First-principles data

crystal & space group & functional & result \\
\hline
FeB-type hafnium monosilicide & - & PET-MAD-S 1.6 (machine-learned potential) & conventional cell volume 135.5 Å³; number of atoms in the cell 8 \\
cubic Mn$_{23}$C$_6$ & Fm-3m & r²SCAN & volume of the unit cell 1209 Å³; number of formula units Z 4 \\
orthorhombic InAl$_3$P$_4$ & Amm2 & r²SCAN & volume of the conventional unit cell 346.9 Å³; number of formula units Z 2 \\
orthorhombic Na$_6$CTe & Pmmm & WC & unit cell volume 255.0 Å³; number of formula units Z 1 \\